DFT results

RbRe3Br10 (space group C2/m) was studied in r²SCAN+rVV10 shifted to the HSE06 gap, where its long-wavelength refractive index equals 2.53, its ion-clamped dielectric constant equals 6.39, its refractive index at 589 nm equals 2.71, its Δn(λ → ∞) equals 0.107, its Δn at 589 nm equals 0.430 and its direct optical absorption onset E_onset at 1 μm⁻¹ equals 1.54 eV.

Within PET-MAD-S 1.6 (machine-learned potential), B8As7P (space group P3m1) is found to have a v_L (polycrystal) of 7.785 km s⁻¹, a transverse acoustic velocity v_T in polycrystalline form of 4.997 km s⁻¹ and a Debye temperature from elastic constants of 687.1 K.

HfMo2N2 (space group Immm) (on the lattice of HfTi2N2) was studied in r²SCAN+rVV10, where its calculated E_gap equals 0.00 eV.

Within r²SCAN, Y6Rh5Cu (space group Cmmm) is found to have a CIE L* of 73, a colour parameter a* of 7, a CIELAB b* (+ yellow, − blue) of 11 and a C* (CIELAB color) of 14.